DFT results

Ti₆C₂N (P4₂/mnm, #136) by r2SCAN -> Δ_SC 0.048 meV, London penetration depth λ_L 62 nm, ξ 1100 nm, Sommerfeld constant γ including the electron-phonon factor (1 + λ) 16 mJ/(K² mol of formula units), spin-summed Fermi-level DOS 0.56 per eV per atom, plasma frequency ω_p 3.7 eV
CaNiGa₂ (Cmcm, #63) by r2SCAN -> Δ_SC 0.035 meV, London penetration depth λ_L 46 nm, ξ 2700 nm, Sommerfeld constant γ including the electron-phonon factor (1 + λ) 5.8 mJ/(K² mol of formula units), spin-summed Fermi-level DOS 0.44 per eV per atom, plasma frequency ω_p 5.0 eV
La2Ru2Ga2C (C2/m) by r2SCAN -> Δ_SC 0.083 meV, London penetration depth λ_L 80 nm, ξ 690 nm, Sommerfeld constant γ including the electron-phonon factor (1 + λ) 10 mJ/(K² mol of formula units), spin-summed Fermi-level DOS 0.43 per eV per atom, plasma frequency ω_p 3.0 eV
LaGa2Al2 (I4/mmm) by r2SCAN -> Δ_SC 0.17 meV, relative spread of the superconducting gap 24 %, London penetration depth λ_L 46 nm, ξ 590 nm, Sommerfeld constant γ including the electron-phonon factor (1 + λ) 7.6 mJ/(K² mol of formula units), spin-summed Fermi-level DOS 0.43 per eV per atom